A native Sc interstitial in Sc6WO12 (space group R-3, No. 148) (under the most favorable growth conditions for the defect) was studied in r²SCAN with HSE06 band edges (remark: further charges may be stable), where its formation energy with Fermi level at valence band top (charge +3) equals -6.39 eV and its formation energy with Fermi level at valence band top (charge +2) equals -2.80 eV.